Computed values

At the r²SCAN level, Bi6MgO8(SO4)2 in C2 shows a hole effective mass at 4° from the normal to the ab plane of 2.9 mₑ, an effective hole mass parallel to b of 9.3 mₑ and a hole mass 4° off the a-axis of 22 mₑ.
According to r²SCAN, orthorhombic K$_{4}$Zn$_{2}$GeSi in Amm2 has a m*$_{h}$,a of 0.81 mₑ, an effective hole mass parallel to b of 0.93 mₑ and a hole eff. mass (c direction) of 2.5 mₑ.
According to r2SCAN+rVV10, Rb2TeS2 in Cmc21 has a m*$_{h}$,a of 1.6 mₑ, an effective hole mass parallel to b of 1.7 mₑ and a hole eff. mass (c direction) of 2.0 mₑ.
At the r2SCAN+rVV10 level, Rb2CeBr2Cl4 in I4/mmm shows a valence-band hole effective mass within the ab plane of 2.7 mₑ and a hole eff. mass (c direction) of 1.1 mₑ.